1. monoclinic CoP₂O₆ in C2/c, monoclinic, 300 K: r2SCAN+U isochoric volumetric heat capacity 2.22 MJ/(m³ K)
2. alpha-MoMnO₄ in C2/m, monoclinic, (010) surface: DFT (r2SCAN) surface energy σ 0.36 J/m2
3. tetragonal ZnLa₂SrO₅ in I4/mcm, tetragonal: DFT (r2SCAN) shear elastic modulus 49.6 GPa, E 130 GPa, Poisson ratio 0.31, crystal density 6.36 g/cm^3, B 113 GPa, universal anisotropy index (5G_V/GR + KV/KR − 6) 0.14
4. monoclinic InFeCsF₆ in C2, monoclinic: hybrid DFT (HSE06) theoretical minimum direct band gap 2.97 eV
5. Cs2KF3 in Immm: r2SCAN shifted to the HSE06 gap optical absorption edge at 1 μm⁻¹ (direct transitions only) 7.72 eV, theoretical absorption onset relative to the band gap 0.32 eV, optical absorption edge at 10 μm⁻¹ (direct transitions only) 8.44 eV, direct contribution to the absorption coefficient at 589 nm 0.00 per μm, ideal PCE at 0.5 μm absorber thickness (direct transitions only) 0.0 %
6. rhombohedral Ti₄C₃Bi in R3̄m, rhombohedral: PET-OMAD-S (machine-learned potential) Voigt–Reuss–Hill shear modulus 81.97 GPa, isotropic Young's modulus in the Voigt–Reuss–Hill (VRH) scheme 210.9 GPa, single-crystal elastic constant C11 326.6 GPa, single-crystal elastic constant C12 110.9 GPa, single-crystal elastic constant C13 90.22 GPa, single-crystal elastic constant C33 258.6 GPa
7. monoclinic BaAsSe₂ in C2, monoclinic: r2SCAN and r2SCAN+rVV10 (remark: signs depend on the cell's orientation) r12 Pockels coefficient 0.63 pm/V, r63 Pockels coefficient 0.36 pm/V
8. Er2Fe12P7 in Pm: DFT (r2SCAN) net magnetic moment excluding 4f moments 3.83 μB per formula unit, magnetization μ₀M without 4f moments 0.17 T, spin polarization P at EF (%, excl. 4f moments) -3
9. orthorhombic Ga₅AgSc₆ in Cmmm, orthorhombic: DFT (r2SCAN) real part ε1 of the complex permittivity for 633 nm light 0.16, imaginary part of the dielectric function at 633 nm 25
10. tetragonal Ga₂CaSe₄ in I422, tetragonal, H in an interstitial position (Hᵢ): r2SCAN+rVV10 with HSE06 band edges (+1/−1) charge transition level above the VBM 1.70 eV, (+1/−1) charge transition level below the CBM 0.92 eV
11. Sr2(CN2)Cl2 in C2/m, interstitial N, in the growth that favours it most: r2SCAN with HSE06 band edges E_form at the VBM (q = +1) 1.45 eV, E_form at the VBM (q = 0) 4.38 eV, E_form at the VBM (q = -1) 7.53 eV, E_form at the VBM (q = -2) 11.50 eV
12. interface of PbSnO₃ with AgTaO₃ on a (001) PrScO₃ substrate: a dielectric-dependent hybrid+SOC Ev(first layer) - Ev(second layer) -0.063 eV, theoretical band gap Eg of the first layer 3.028 eV, theoretical band gap Eg of the second layer 3.173 eV
13. BaGaAs in C2/m: r2SCAN+rVV10 electric field gradient (EFG) Vzz at barium nuclei 3.25 ×10²¹ V/m², EFG asymmetry (Ba) 0.54, size of the Ba NMR quadrupolar coupling CQ 18.5 MHz, highest NQR transition frequency for Ba 9.70 MHz, electric field gradient (EFG) Vzz at gallium nuclei -4.54 ×10²¹ V/m², EFG asymmetry (Ga) 0.75
14. trigonal Li₂ZrF₆ (101̄1) on a monoclinic BiVO₄ (111̄) substrate, coincidence cell 2: r2SCAN+rVV10 work of separation (WoS) 0.605 J/m2, closest atomic contact across the interface 2.17 Å, dipole-induced potential shift at the interface 2.09 eV
15. Al3O3N in Pnma, holes: HSE06+SOC Seebeck coefficient S at room temperature and doping concentration 1e+18 cm⁻³ 618 uV/K, Seebeck coefficient S at room temperature and doping concentration 1e+19 cm⁻³ 421 uV/K, Seebeck coefficient S at room temperature and doping concentration 1e+20 cm⁻³ 229 uV/K, Seebeck coefficient S at room temperature and doping concentration 1e+21 cm⁻³ 81 uV/K
16. rhombohedral In₇ScO₁₂ in R3, rhombohedral: DFT (r2SCAN) shear elastic modulus 70 GPa, E 186 GPa
17. orthorhombic Bi₂BaO₆ in Fddd, orthorhombic: r2SCAN+SOC relaxation-time-normalized electrical conductivity of the undoped crystal at 900 K 0.00037 ×10¹⁸ per Ω m s
18. MgTi2Ir2 in P4/mbm: DFT (r2SCAN) plasma frequency 4.15 eV, root-mean-square Fermi velocity 4.24 ×10⁵ m/s, ρ0λ product 13.4 ×10⁻¹⁶ Ω m², smallest intraband plasma frequency 3.69 eV, largest principal plasma frequency 4.35 eV, ρλ product along the best axis 12.7 ×10⁻¹⁶ Ω m²
19. CsVS2O8 in P-3: hybrid DFT (HSE06) theoretical HOMO-LUMO energy gap ΔEHL 3.200 eV, largest on-site spin moment 1.669 μ_B
20. rhombohedral Mo₂WV₂ in R3̄m, rhombohedral: DFT (r2SCAN) λ 0.25, proportion of the total e-ph coupling strength λ carried by the three lowest-lying branches 24 %, superconducting critical temperature Tc 0.00 K, anisotropic Tc 0.00 K, renormalized Sommerfeld coefficient γ0(1 + λep) 8.3 mJ/(K² mol of formula units), total density of states at EF (spin up + spin down) 0.56 per eV per atom
21. rhombohedral Co₃RuNbTa in R3m, rhombohedral, (112̄0) in-plane biaxial strain of +0.8%: MACE-MPA-0 (machine-learned potential) strain energy 1.720 meV per atom, average in-plane normal stress (+ tensile, − compressive) 2.512 GPa
22. monoclinic Be₂InO₆P in C2/c, monoclinic: r2SCAN+SOC valence-band spin-splitting energy 0.00 meV, spin-splitting parameter α of the valence band 0.00 eV Å, spin-orbit-induced spin splitting in the conduction band 0.00 meV, CB spin-splitting coefficient α 0.00 eV Å
23. monoclinic PuCe₂K₃Se₆ in C2/m, monoclinic: r2SCAN+rVV10 energy above the ground-state hull 0.0 meV per atom, cohesive energy per atom 4.58 eV/atom, crystal density 5.02 g/cm^3, formation energy per atom including spin-orbit coupling -1.955 eV/atom
24. Sr2Ir4SnGe3 in P-4m2: DFT (r2SCAN) average atomic basin volume of strontium from Bader analysis 17.1 Å3, average atomic basin volume of iridium from Bader analysis 23.8 Å3, average atomic basin volume of tin from Bader analysis 18.0 Å3, average atomic basin volume of germanium from Bader analysis 16.0 Å3
25. monoclinic Mo₃Cu₂YbO₁₂ in P2₁/m, monoclinic: r2SCAN+U absorptive part of the interband relative permittivity at 0.5 eV 2.1, absorptive part of the interband relative permittivity at 0.75 eV 0.07, absorptive part of the interband relative permittivity at 1 eV 0.12, absorptive part of the interband relative permittivity at 1.25 eV 0.15, absorptive part of the interband relative permittivity at 1.5 eV 0.02, absorptive part of the interband relative permittivity at 2 eV 1.6
26. rhombohedral ordered CdS₀.₅Se₀.₅ in R3m, rhombohedral: LAK theoretical bandgap energy 1.46 eV
27. tetragonal Fe₅Ti₄Gd in P4/mmm, tetragonal, (001) surface: DFT (r2SCAN) work function Φ 2.16 eV
28. Ba3CoSb2O9 in P63/mmc, at 600 K: r2SCAN+U median MFP of heat-carrying phonons 2.0 nm, thermal-conductivity-weighted median phonon group velocity 2.3 km s⁻¹, median lifetime of the phonons responsible for heat conduction 1.1 ps
29. monoclinic CH₂HgN₅ in P2₁/c, monoclinic: r2SCAN+rVV10 elastic constant C46 4.4 GPa
30. tetragonal Bi₂NiTi₄ in I4/mcm, tetragonal: DFT (r2SCAN) DOS at EF with SOC 0.42 per eV per atom
31. trigonal Ga₂Pd₃NiLa₂ in P3m1, trigonal: DFT (r2SCAN) N(EF) 0.54 per eV per atom
32. trigonal ordered Mg₃As₁.₅P₀.₅ in P3̄m1, trigonal, temperature: 300: Boltzmann equation in r2SCAN+rVV10 average lattice thermal conductivity at room temperature from the Boltzmann transport equation with r2SCAN 1.29 W/(m K), κ_lat along the lowest-conductivity axis (T = 300 K, BTE, r²SCAN) 1.24 W/(m K), ratio of largest to smallest principal lattice thermal conductivity at room temperature from the phonon Boltzmann equation at the r²SCAN level 1.12, average phonon linewidth-to-frequency ratio at room temperature from the Boltzmann transport equation with r2SCAN 6.04 %, off-diagonal share of the lattice thermal conductivity at room temperature from r2SCAN Boltzmann transport 31.37 %